compound; symmetry; system; functional; remark; result; expt.
C4H12AgN2O6; C2/c; -; HSE06+D3(BJ); -; computed band gap 0.00 eV; -
copper zinc fluoride Cu2ZnF8; P4/mcc; -; r2SCAN meta-GGA; -; "3d orbital population per Zn atom (occupied states) 9.9; occupied Zn 3d band center relative to the valence band maximum -3.16 eV; 3d orbital population per Cu atom (occupied states) 8.8; occupied Cu 3d band center relative to the valence band maximum -2.13 eV; 2p orbital population per F atom (occupied states) 5.6; occupied F 2p band center relative to the valence band maximum -2.40 eV"; -
iron niobium fluoride FeNbF6; P-1; -; r2SCAN+U; -; "single-crystal elastic constant C45 4.8 GPa; single-crystal elastic constant C46 -2.3 GPa; single-crystal elastic constant C56 12.8 GPa"; -
stibnite Sb2S3; Pnma; -; BEEF-vdW; -; enthalpy of formation -0.28 eV per atom; formation enthalpy = -36 kcal/mol (298 K)
Al2Si2O7; C2/c; temperature: 300, grain: 1; Boltzmann equation in r2SCAN+rVV10; -; "directionally averaged lattice thermal conductivity κL at 300 K from the r2SCAN phonon BTE 21.05 W m⁻¹ K⁻¹; lattice contribution to the thermal conductivity along the least conducting axis at 300 K, calculated by solving the BTE with the r²SCAN functional 19.23 W m⁻¹ K⁻¹; r2SCAN Boltzmann-transport lattice thermal conductivity anisotropy (highest/lowest direction) at 300 K 1.20; mean ratio of phonon line width to phonon frequency at 300 K (DFT-BTE, r2SCAN) 0.75 %; relative coherence contribution to the lattice thermal conductivity at 300 K (BTE, r2SCAN) 2.60 %; isotropically averaged lattice contribution to the thermal conductivity at 300 K for a crystallite size of 1 nm (Boltzmann equation, r2SCAN functional) 1.82 W m⁻¹ K⁻¹"; -
lithium manganese iridium oxide Li4MnIrO6; C2; -; r2SCAN+U; -; electron band mass 6.50 m_0; -
RuCu5 intermetallic; P4/mmm; -; PET-OMAD-S (machine-learned potential); -; enthalpy of formation 0.12 eV per atom; -
Cu(HSeO3)2; P21/c; -; r2SCAN+U; -; "3d orbital population per Cu atom (occupied states) 9.2; occupied Cu 3d band center relative to the valence band maximum -2.95 eV; 1s orbital population per H atom (occupied states) 0.4; occupied H 1s band center relative to the valence band maximum -6.77 eV; 4p orbital population per Se atom (occupied states) 2.1; occupied Se 4p band center relative to the valence band maximum -4.77 eV"; -
hafnium zirconium selenide HfZrSe4; C2/m; -; r2SCAN+rVV10; -; electron band mass 0.44 m_0; -
SrMg2Bi2; P-3m1; Mg migration by the vacancy mechanism, charge: 2, path: the easiest; r2SCAN+rVV10 on a learned potential's paths; -; migration barrier Em 0.60 eV; -
SrB6; Pm-3m; -; r2SCAN meta-GGA; -; enthalpy of formation -0.53 eV per atom; formation enthalpy = -50.4 kcal/mol (298 K)
Sr9Cu2Zn4O14; C2/m; -; r2SCAN meta-GGA; -; "Δa/a0 in percent at a ΔV/V0 of 1% 0.27; relative change in lattice constant b (%) for a volume expansion of 1% 0.30; relative change in cell parameter c (%) for a relative volume change of 1% 0.43"; -
Ti2Rh5Ir; Amm2; -; r2SCAN meta-GGA; -; "interband ε2 at 0.5 eV 57; interband ε2 at 0.75 eV 46; interband ε2 at 1 eV 39; interband ε2 at 1.25 eV 32; interband ε2 at 1.5 eV 36; interband ε2 at 2 eV 40"; -
Sr2OsO6H; P1; -; r2SCAN meta-GGA; -; "hole effective mass at 12° from the b axis 6.4 m_0; effective hole mass along a direction tilted 18° from the c axis 14 m_0"; -
thallium terbium bismuth telluride Tl3TbBi2Te6; C2/m; -; r2SCAN+rVV10; 4f levels left out; "E above hull 7 meV/atom; mass density 7.81 g/cm³; DFT+SOC formation energy -0.575 eV per atom"; -
B2NP; P-4m2; +3% biaxial strain in the (110) plane; GW (G₀W₀@r2SCAN); -; computed lowest direct bandgap 2.374 eV; -